Crystal; Symmetry; Method; Isomer shift δ(¹²¹Sb) [mm/s]
Rb2LiSbCl6; P-3m1; r2SCAN+rVV10, calibrated; -10.84